Calculated properties

Q: What does r²SCAN give for Ti6CN in C2/m?
A: The absorptive part of the interband relative permittivity at 0.5 eV is 25, the absorptive part of the interband relative permittivity at 0.75 eV is 21, the absorptive part of the interband relative permittivity at 1 eV is 30, the absorptive part of the interband relative permittivity at 1.25 eV is 27, the absorptive part of the interband relative permittivity at 1.5 eV is 27 and the absorptive part of the interband relative permittivity at 2 eV is 18.

Q: What does r²SCAN with HSE06 band edges give for a C atom occupying an O lattice site (C_{O}) in barium antimonate in P-31m (at the defect's most favorable μ limit) (remark: further charges may be stable)?
A: The defect formation energy E^f for a mid-gap Fermi level is 4.58 eV.